Calculated properties

Cu5Zn4Al (P4/mmm, no. 123) by DFT (r2SCAN) -> r.m.s. velocity on the Fermi surface 12.34 10⁵ m/s, plasma frequency ω_p along a 8.44 eV, plasma energy along the b direction 8.44 eV, plasma energy along the c direction 8.04 eV
YZrN2 (R-3m, no. 166) by DFT (r2SCAN) -> r.m.s. velocity on the Fermi surface 8.91 10⁵ m/s, plasma frequency ω_p along a 5.93 eV, plasma energy along the b direction 5.93 eV, plasma energy along the c direction 6.37 eV
Pt3Au (R-3m) by DFT (r2SCAN) -> r.m.s. velocity on the Fermi surface 4.75 10⁵ m/s, plasma frequency ω_p along a 7.38 eV, plasma energy along the b direction 7.38 eV, plasma energy along the c direction 5.49 eV
Mg2Ir2Ge (Immm, no. 71) by DFT (r2SCAN) -> r.m.s. velocity on the Fermi surface 7.29 10⁵ m/s, plasma frequency ω_p along a 6.84 eV, plasma energy along the b direction 5.23 eV, plasma energy along the c direction 4.19 eV
filled skutterudite LaRu4P12 by DFT (r2SCAN) -> r.m.s. velocity on the Fermi surface 2.12 10⁵ m/s
B2 cobalt aluminide (Pm-3m, no. 221) by DFT (r2SCAN) -> r.m.s. velocity on the Fermi surface 6.75 10⁵ m/s, plasma frequency ω_p along a 4.28 eV, plasma energy along the b direction 4.28 eV, plasma energy along the c direction 4.28 eV
Sr2MgSbO6 (Fm-3m, no. 225) by DFT (r2SCAN) -> r.m.s. velocity on the Fermi surface 2.20 10⁵ m/s, plasma frequency ω_p along a 1.94 eV, plasma energy along the b direction 1.94 eV, plasma energy along the c direction 1.94 eV
Zr4CuP (P4/mcc, no. 124) by DFT (r2SCAN) -> r.m.s. velocity on the Fermi surface 2.94 10⁵ m/s, plasma frequency ω_p along a 2.55 eV, plasma energy along the b direction 2.55 eV, plasma energy along the c direction 3.74 eV
MgCu4As2 (P42/mnm, no. 136) by DFT (r2SCAN) -> r.m.s. velocity on the Fermi surface 5.95 10⁵ m/s, plasma frequency ω_p along a 2.54 eV, plasma energy along the b direction 2.54 eV, plasma energy along the c direction 4.13 eV
CaCu4N2 (P42/mnm, no. 136) by DFT (r2SCAN) -> r.m.s. velocity on the Fermi surface 3.03 10⁵ m/s, plasma frequency ω_p along a 2.16 eV, plasma energy along the b direction 2.16 eV, plasma energy along the c direction 3.92 eV